Computed values

When the ErPt2/AlN(000-1) interface is calculated with r2SCAN with HSE06 band edges (remark: this method failed its lab check; 4f levels left out), the ΦBn is 1.86 eV and the ΦBp is 3.75 eV.
When a cubic LaRu2(110) contact on cubic GaSb(110) is calculated with r2SCAN+rVV10 with HSE06 band edges (remark: this method failed a lab check: a barrier's change between two metals on one substrate), the ΦBn is 0.571 eV and the ΦBp is 0.0435 eV.
When monolayer MoS2 on Ru(11-20) is calculated with r2SCAN+rVV10 with HSE06 band edges (remark: this method failed a lab check: a barrier's change between two contacts, against spectra), the ΦBn is 0.962 eV and the ΦBp is 1.116 eV.
When the RhSi/Ge(001) interface is calculated with r2SCAN with HSE06 band edges, the ΦBn is 0.635 eV and the ΦBp is 0.0172 eV.